Q: What does r²SCAN+rVV10 give for orthorhombic boron thiophosphate (I222)?
A: The elastic constant (C11) is 178 GPa, the elastic constant (C12) is -1.7 GPa, the elastic constant (C13) is 6.1 GPa, the elastic constant (C22) is 15.7 GPa, the elastic constant (C23) is 11.6 GPa and the elastic constant (C33) is 15.1 GPa.